{"compound": "SrBi6V4O20", "space_group": "P-1", "method": "DFT-HSE06", "unit-cell volume (Z = 1) [Å³]": 475.5}
{"compound": "orthorhombic LuSi", "space_group": "Cmcm", "method": "AM05", "unit-cell volume [Å³]": 155.0, "number of atoms in the cell": 8, "volume per atom [Å³]": 19.38}